First-principles data

r2SCAN+rVV10 run on ThSnSe3 (No. 63) finished: volume of the conventional unit cell (Z = 4) = 552.8 Å³
r2SCAN+rVV10 run on C15 CaAl2 finished: unit cell volume = 505.4 Å³, number of atoms in the cell = 24
r2SCAN+rVV10 run on clinohedrite (CaZnSiO4·H2O) finished: unit-cell volume = 422.4 Å³, number of atoms in the cell = 40
rigid-ion Morse (force field) run on Ba3Zr2O7 (I4/mmm) finished: unit cell volume = 386.5 Å³, number of atoms in the cell = 24
HSEsol run on CuNiSb (No. 129) finished: volume of the conventional unit cell = 89.52 Å³, number of atoms in the cell = 6
PET-MAD-S 1.6 (machine-learned potential) run on Au3AgIn (No. 156) finished: conventional cell volume = 103.0 Å³, number of formula units Z = 1
r²SCAN run on TiTa2Si2 (No. 127) finished: unit cell volume (10 atoms) = 153.4 Å³
GGA-PBEsol run on CaZnSn (No. 216) finished: unit cell volume (Z = 4) = 287.2 Å³
r²SCAN run on Cr2MnRh6 (C2/m) finished: volume of the unit cell (18 atoms) = 245.2 Å³
GGA-PBEsol run on BiGaTeO6 (P312) finished: unit cell volume (Z = 1) = 115.8 Å³, volume per atom = 12.87 Å³
HSE run on TiNbAu (No. 129) finished: unit cell volume (Z = 2) = 102.8 Å³, volume per atom = 17.13 Å³
HSE06+D3 run on ZrTi3Se12 (Cm) finished: cell volume V = 713.1 Å³, number of atoms in the cell = 32, volume per atom = 22.28 Å³
r²SCAN run on Cd3HgSSe3 (No. 38) finished: cell volume (16 atoms) = 449.9 Å³
r²SCAN run on Zr2Mo2C3 (No. 166) finished: volume of the unit cell (hexagonal axes, Z = 3) = 273.2 Å³, volume per atom = 13.01 Å³
HSE run on Pd2InF8 (No. 12) finished: unit-cell volume = 314.0 Å³, number of formula units Z = 2
PET-OMAD-S (machine-learned potential) run on InB3N4 (No. 215) finished: unit cell volume = 63.95 Å³, number of atoms in the cell = 8
GGA-PBEsol run on PbSi3Ge4 (No. 160) finished: unit cell volume (hexagonal axes, Z = 3) = 563.6 Å³, volume per atom = 23.48 Å³
GGA-PBEsol run on NiSnSb2 (No. 156) finished: conventional cell volume (4 atoms) = 109.7 Å³
GGA-PBEsol run on Mg2Ge2S3Te3 (No. 8) finished: unit-cell volume = 488.0 Å³, number of formula units Z = 2
DFT-LDA run on AsP (No. 164) (remark: doubtful: it relaxed to a cell whose proportions differ from the given one's by over 8%) finished: unit cell volume = 80.34 Å³, number of atoms in the cell = 4
PBE+D3(BJ) run on titanium(III) bromide (No. 2) finished: unit cell volume (8 atoms) = 212.4 Å³
GGA-PBE run on K2AuYCl6 (No. 225) finished: unit cell volume = 1238 Å³, number of atoms in the cell = 40, volume per atom = 30.95 Å³
PET-OMat-S (machine-learned potential) run on KGeTe3 (No. 2) finished: cell volume = 379.4 Å³, number of formula units Z = 2
r²SCAN run on Sc5Hf2Zr4 (No. 12) finished: cell volume V (22 atoms) = 515.2 Å³
r²SCAN run on CdMg5Se6 (No. 156) finished: cell volume = 319.6 Å³, number of formula units Z = 1
GGA-PBE run on Sr2HfTiO6 (No. 123) finished: unit-cell volume = 131.9 Å³, number of formula units Z = 1
PBE+D3(BJ) run on Al4SeS3 (P-6m2) finished: volume of the conventional unit cell = 354.6 Å³, number of formula units Z = 2
GGA-PBEsol run on CsCl-type iron rhodium finished: unit cell volume (Z = 1) = 26.32 Å³
r²SCAN run on MgHfZnGa (No. 47) finished: unit cell volume = 69.32 Å³, number of atoms in the cell = 4
r²SCAN run on BaInBi (No. 156) finished: unit cell volume = 114.1 Å³, number of atoms in the cell = 3
r2SCAN+rVV10 run on MgCoSb2 (No. 143) finished: volume of the unit cell (80 atoms) = 1856 Å³, volume per atom = 23.20 Å³
HSE run on Ir3Sn2Pb (No. 155) finished: cell volume V (hexagonal axes, Z = 6) = 709.1 Å³